DFT results

monoclinic Cl5 Na1 Np1 Tl1 (C2/c) by r2SCAN+U => E_hull 81 meV per atom, density ρ 4.03 g/cm3
LiCu3S2 (Ibam) by r²SCAN => E_hull 54 meV per atom, cohesive energy per atom 3.69 eV/atom, density ρ 4.07 g/cm3
monoclinic Cl8 K2 Pb1 U1 (P2/m) by r2SCAN+U => E_hull 62 meV per atom, density ρ 3.23 g/cm3
monoclinic B5 Ba3 Be2 H1 O13 (Cm) by r²SCAN => E_hull 36 meV per atom, cohesive energy per atom 6.30 eV/atom, density ρ 3.92 g/cm3
BeCr2O4 (Pnma) by r2SCAN+U => E_hull 0.0 meV per atom, density ρ 4.63 g/cm3; vs experiment: density 4.42 g/cm³
AgNpTiO6 (P-31c) by r²SCAN => E_hull 74 meV per atom, cohesive energy per atom 5.61 eV/atom, density ρ 6.75 g/cm3, formation energy with SOC -2.438 eV/atom
monoclinic Ca1 Cl5 Hg1 Rb1 (C2/c) by r2SCAN+rVV10 => E_hull 48 meV per atom, cohesive energy per atom 3.22 eV/atom, density ρ 3.41 g/cm3, formation energy with SOC -1.924 eV/atom
tetragonal K2 O7 Sr1 U2 (I4/mmm) by r2SCAN+U => E_hull 34 meV per atom, density ρ 6.03 g/cm3
AgIn(SeO3)2 (Pnma) by r²SCAN => E_hull 0.0 meV per atom, cohesive energy per atom 3.75 eV/atom, density ρ 5.43 g/cm3
orthorhombic Cs2 Na1 Sb2 Tl1 (Ibam) by r2SCAN+rVV10 => E_hull 0.0 meV per atom, cohesive energy per atom 2.31 eV/atom, density ρ 5.18 g/cm3, formation energy with SOC -0.546 eV/atom
PrPmO2S (P3m1) by r²SCAN (remark: 4f levels left out) => E_hull 3 meV per atom, density ρ 6.21 g/cm3
tetragonal Cl7 Cs3 Rh1 (P4/mbm) by r2SCAN+rVV10 => E_hull 32 meV per atom, cohesive energy per atom 3.25 eV/atom, density ρ 3.64 g/cm3
monoclinic Co1 Ge1 Li2 S4 (Pc) by r²SCAN => E_hull 0.0 meV per atom, cohesive energy per atom 3.86 eV/atom, density ρ 2.86 g/cm3; vs experiment: Co1 Ge1 Li2 S4 (orthorhombic): density 2.872 g/cm³ (calculated from lattice parameters)
triclinic CH6CaN2O10Re2 (P-1) by r2SCAN+rVV10 => E_hull 41 meV per atom, cohesive energy per atom 4.99 eV/atom, density ρ 3.98 g/cm3, formation energy with SOC -1.442 eV/atom
monoclinic B1 Li1 O3 Rb2 (C2) by r²SCAN => E_hull 0.0 meV per atom, cohesive energy per atom 4.73 eV/atom, density ρ 3.73 g/cm3
rhombohedral Ag1 F12 Ga3 K2 (R-3m) by r²SCAN => E_hull 18 meV per atom, cohesive energy per atom 4.10 eV/atom, density ρ 3.98 g/cm3
orthorhombic Ag1 In1 S4 Sn1 (Imma) by r²SCAN => E_hull 0.0 meV per atom, cohesive energy per atom 3.47 eV/atom, density ρ 4.92 g/cm3, formation energy with SOC -0.558 eV/atom; vs experiment: Ag1 In1 S4 Sn1 (spinel, Fd-3m): density 4.923 g/cm³ (X-ray density)
monoclinic Eu1 Ge2 La2 S8 (Cc) by r2SCAN+rVV10 => E_hull 0.0 meV per atom, cohesive energy per atom 4.94 eV/atom, density ρ 4.32 g/cm3
hexagonal Ag1 As2 Na5 (P63/mmc) by r2SCAN+rVV10 => E_hull 34 meV per atom, cohesive energy per atom 2.33 eV/atom, density ρ 3.13 g/cm3
Tl2PdF4 (I4/mmm) by r²SCAN => E_hull 26 meV per atom, cohesive energy per atom 3.40 eV/atom, density ρ 7.77 g/cm3, formation energy with SOC -1.664 eV/atom
δ-LaB3O6 by r²SCAN => E_hull 2 meV per atom, cohesive energy per atom 6.94 eV/atom, density ρ 4.88 g/cm3; vs experiment: LaB3O6 (C2/c): density 4.219 g/cm³ (single crystal, calculated from X-ray cell)
Cu2UO2(AsO4)2 (C2/m) by r²SCAN => E_hull 0.0 meV per atom, cohesive energy per atom 4.86 eV/atom, density ρ 5.29 g/cm3, formation energy with SOC -1.705 eV/atom
monoclinic Cd2 Np1 O6 Pd1 (C2/m) by r2SCAN+U => E_hull 32 meV per atom, density ρ 7.94 g/cm3
monoclinic Ir1 K3 O6 Rb2 (C2/m) by r²SCAN => E_hull 13 meV per atom, cohesive energy per atom 3.66 eV/atom, density ρ 4.47 g/cm3, formation energy with SOC -1.323 eV/atom, cohesive energy E_c including the spin-orbit interaction 3.61 eV/atom